Computed values

r2SCAN meta-GGA run on low-pressure magnesium boron nitride finished: ion-clamped dielectric constant (r²SCAN) = 3.84
r2SCAN meta-GGA run on Na2ZnSnS4 (I-4) finished: ion-clamped dielectric constant (r²SCAN) = 4.33
r2SCAN meta-GGA run on YAlSe3 (Pm) finished: ion-clamped dielectric constant (r²SCAN) = 5.50
r2SCAN meta-GGA run on ordered LiTa0.75Nb0.25O3 (R3, No. 146) finished: ion-clamped dielectric constant (r²SCAN) = 4.72
r2SCAN meta-GGA run on KSb(PO4)2 (R-3, No. 148) finished: ion-clamped dielectric constant (r²SCAN) = 2.63
r2SCAN meta-GGA run on RbCu2TaTe4 (Ama2, No. 40) finished: ion-clamped dielectric constant (r²SCAN) = 6.90
r2SCAN meta-GGA run on Mg2CdO3 (P-3m1) finished: ion-clamped dielectric constant (r²SCAN) = 3.76
r2SCAN meta-GGA run on Cu3Ga3Te4Se2 (C2, No. 5) finished: ion-clamped dielectric constant (r²SCAN) = 11.19
r2SCAN meta-GGA run on ordered CuIn0.5Ga0.5O2 (P-3m1, No. 164) finished: ion-clamped dielectric constant (r²SCAN) = 5.22
r2SCAN meta-GGA run on GaAl2N3 (Cmc21, No. 36) finished: ion-clamped dielectric constant (r²SCAN) = 4.56
r2SCAN meta-GGA run on ScGaAs2 (Cmc21) finished: ion-clamped dielectric constant (r²SCAN) = 18.38
r2SCAN meta-GGA run on Na2CuAsS4 (I-4, No. 82) finished: ion-clamped dielectric constant (r²SCAN) = 5.95